Computed values

Task: estimate the DFT (r2SCAN) result for the cesium thallium oxide CsTlO2 in R-3m.
Answer: electron density of states mass 0.33 m_e, effective density of conduction states at 300 K 4.8e+18 per cm³, distance to the next conduction band 3.41 eV, hole mass 2.1 m_e, hole density of states mass 11 m_e and effective density of valence states at 300 K 8.8e+20 per cm³

Q: What does DFT (r2SCAN) give for NaNdP2S6 in P-1?
A: The electron density of states mass is 1.4 m_e, the effective density of conduction states at 300 K is 3.9e+19 per cm³, the distance to the next conduction band is 0.31 eV, the hole mass is 2.3 m_e, the hole density of states mass is 4.7 m_e and the effective density of valence states at 300 K is 2.5e+20 per cm³.

Q: What does DFT (r2SCAN) give for orthorhombic CaTiO3 in Pnma?
A: The electron density of states mass is 1.7 m_e, the effective density of conduction states at 300 K is 5.5e+19 per cm³, the distance to the next conduction band is 0.00 eV, the hole mass is 3.3 m_e, the hole density of states mass is 7.7 m_e and the effective density of valence states at 300 K is 5.3e+20 per cm³.

Task: estimate the DFT (r2SCAN) result for RaNaBS3 in C2/m.
Answer: electron density of states mass 1.7 m_e, effective density of conduction states at 300 K 5.7e+19 per cm³, distance to the next conduction band 0.28 eV, hole mass 1.3 m_e, hole density of states mass 2.0 m_e and effective density of valence states at 300 K 7.2e+19 per cm³

Task: estimate the r²SCAN+rVV10 result for the rubidium copper magnesium telluride RbCuMgTe2 in Cmme.
Answer: electron density of states mass 0.59 m_e, effective density of conduction states at 300 K 1.1e+19 per cm³, distance to the next conduction band 0.35 eV, hole mass 1.8 m_e, hole density of states mass 2.5 m_e and effective density of valence states at 300 K 9.9e+19 per cm³

Task: estimate the r²SCAN+rVV10 result for AlIn2AsSe3 in Cm.
Answer: electron density of states mass 0.15 m_e, effective density of conduction states at 300 K 1.5e+18 per cm³, distance to the next conduction band 0.69 eV, hole mass 0.87 m_e, hole density of states mass 2.8 m_e and effective density of valence states at 300 K 1.2e+20 per cm³

Task: estimate the DFT (r2SCAN) result for VAgAsO6 in C2/c.
Answer: electron density of states mass 2.6 m_e, effective density of conduction states at 300 K 1.1e+20 per cm³, distance to the next conduction band of its spin 0.01 eV, hole mass 2.4 m_e, hole density of states mass 6.9 m_e and effective density of valence states at 300 K 4.5e+20 per cm³

Task: estimate the DFT (r2SCAN) result for the cerium actinium tantalum nitride CeAcTaN4 in Cmcm.
Answer: electron density of states mass 4.0 m_e, effective density of conduction states at 300 K 2e+20 per cm³, distance to the next conduction band 0.03 eV, hole mass 0.43 m_e, hole density of states mass 1.1 m_e and effective density of valence states at 300 K 3.1e+19 per cm³

Q: What does r²SCAN+U give for the bismuth iron titanium oxide Bi5FeTi3O15 in P21?
A: The electron density of states mass is 8.7 m_e, the effective density of conduction states at 300 K is 6.5e+20 per cm³, the distance to the next conduction band of its spin is 0.00 eV, the hole mass is 4.2 m_e, the hole density of states mass is 5.6 m_e and the effective density of valence states at 300 K is 3.3e+20 per cm³.

Q: What does r²SCAN+rVV10 give for C3H3O2N4I in P-1?
A: The electron density of states mass is 6.7 m_e, the effective density of conduction states at 300 K is 4.3e+20 per cm³, the distance to the next conduction band is 0.22 eV, the hole mass is 1.8 m_e, the hole density of states mass is 3.6 m_e and the effective density of valence states at 300 K is 1.7e+20 per cm³.

Task: estimate the r²SCAN+rVV10 result for C30H34P2S2 in P1.
Answer: electron density of states mass 9.9 m_e, effective density of conduction states at 300 K 7.9e+20 per cm³, distance to the next conduction band 0.59 eV, hole mass 7.9 m_e, hole density of states mass 7.0 m_e and effective density of valence states at 300 K 4.6e+20 per cm³

Task: estimate the DFT (r2SCAN) result for CuMgPdF6 in P42nm.
Answer: electron density of states mass 5.7 m_e, effective density of conduction states at 300 K 3.4e+20 per cm³, distance to the next conduction band of its spin 0.71 eV, hole mass 6.6 m_e, hole density of states mass 13 m_e and effective density of valence states at 300 K 1.1e+21 per cm³

Task: estimate the DFT (r2SCAN) result for BiYbO2I in P21/m.
Answer: electron density of states mass 3.6 m_e, effective density of conduction states at 300 K 1.7e+20 per cm³, distance to the next conduction band 0.26 eV and distance to the next valence band 0.00 eV

Q: What does DFT (r2SCAN) give for the magnesium cadmium sulfide MgCdS2 in R3m?
A: The electron density of states mass is 0.22 m_e, the effective density of conduction states at 300 K is 2.6e+18 per cm³, the distance to the next conduction band is 2.05 eV, the hole mass is 0.98 m_e, the hole density of states mass is 2.4 m_e and the effective density of valence states at 300 K is 9.1e+19 per cm³.

Task: estimate the r²SCAN+rVV10 result for SnF4 in Cmmm.
Answer: electron density of states mass 0.53 m_e, effective density of conduction states at 300 K 9.8e+18 per cm³, distance to the next conduction band 4.28 eV, hole mass 4.0 m_e, hole density of states mass 13 m_e and effective density of valence states at 300 K 1.1e+21 per cm³

Q: What does DFT (r2SCAN) give for the calcium lead fluoride CaPbF6 in Fm-3m?
A: The electron density of states mass is 1.0 m_e, the effective density of conduction states at 300 K is 2.5e+19 per cm³, the hole mass is 5.6 m_e, the hole density of states mass is 21 m_e, the effective density of valence states at 300 K is 2.4e+21 per cm³ and the distance to the next valence band is 0.00 eV.

Q: What does DFT (r2SCAN) give for the calcium gallium arsenide CaGa2As2 in P2/m?
A: The electron density of states mass is 0.26 m_e, the effective density of conduction states at 300 K is 3.4e+18 per cm³, the distance to the next conduction band is 0.11 eV, the hole mass is 0.52 m_e, the hole density of states mass is 1.1 m_e and the effective density of valence states at 300 K is 2.9e+19 per cm³.

Task: estimate the r²SCAN+U result for the thallium iron fluoride TlFe3F9 in Amm2.
Answer: electron density of states mass 31 m_e, effective density of conduction states at 300 K 4.4e+21 per cm³, distance to the next conduction band of its spin 0.00 eV, hole density of states mass 33 m_e, effective density of valence states at 300 K 4.8e+21 per cm³ and distance to the next valence band of its spin 2.02 eV

Q: What does r²SCAN+rVV10 give for RbGe2Br5 in Cmcm?
A: The electron density of states mass is 1.3 m_e, the effective density of conduction states at 300 K is 3.5e+19 per cm³, the distance to the next conduction band is 0.03 eV, the hole mass is 0.54 m_e, the hole density of states mass is 1.6 m_e and the effective density of valence states at 300 K is 5e+19 per cm³.

Q: What does r²SCAN+rVV10 give for C10H18OS4 in P21?
A: The electron density of states mass is 8.4 m_e, the effective density of conduction states at 300 K is 6.1e+20 per cm³, the distance to the next conduction band is 0.00 eV, the hole mass is 10 m_e, the hole density of states mass is 7.4 m_e and the effective density of valence states at 300 K is 5.1e+20 per cm³.

Task: estimate the DFT (r2SCAN) result for the gallium niobium oxide GaNbO4 in C2/m.
Answer: electron density of states mass 5.1 m_e, effective density of conduction states at 300 K 2.9e+20 per cm³, distance to the next conduction band 0.31 eV, hole mass 3.3 m_e, hole density of states mass 9.7 m_e and effective density of valence states at 300 K 7.6e+20 per cm³

Task: estimate the DFT (r2SCAN) result for the potassium plutonium tungsten oxide K2PuW3O12 in R-3m.
Answer: electron density of states mass 2.5 m_e, effective density of conduction states at 300 K 9.8e+19 per cm³, distance to the next conduction band of its spin 0.00 eV, hole mass 3.5 m_e, hole density of states mass 3.8 m_e and effective density of valence states at 300 K 1.9e+20 per cm³

Task: estimate the r²SCAN+U result for Ca2Fe(BO3)2 in C2/m.
Answer: electron density of states mass 10 m_e, effective density of conduction states at 300 K 8.3e+20 per cm³, distance to the next conduction band of its spin 0.07 eV, hole mass 24 m_e, hole density of states mass 19 m_e and effective density of valence states at 300 K 2.1e+21 per cm³

Task: estimate the r²SCAN+rVV10 result for the rubidium uranium plutonium sulfide Rb3UPu2S6 in C2/m.
Answer: electron density of states mass 5.2 m_e, effective density of conduction states at 300 K 3e+20 per cm³, distance to the next conduction band of its spin 0.05 eV, distance to the conduction bottom of the other spin 0.73 eV, hole mass 4.5 m_e and hole density of states mass 7.2 m_e